formula & symmetry & case & functional & remark & result \\
\hline
wurtzite zinc(II) oxide & P6_3mc & N-F pair (N(O)–F(O)) & HSE06 hybrid DFT & F_O–N_O(+5) has rearranged away from the named sites; F_O–N_O(+5) may not be converged; the host may rearrange around N_O(+3) & binding energy (positive if they attract) (F_O(+1) + N_O(+3) + h⁺ → F_O–N_O(+5)) -1.31 eV \\
Cs2LiCuCl4 & Fddd & - & r²SCAN+rVV10 & - & mean Bader charge (Cs) 0.86 e; mean Bader charge (Li) 0.89 e; mean Bader charge (Cu) 0.58 e; mean Bader charge (Cl) -0.80 e \\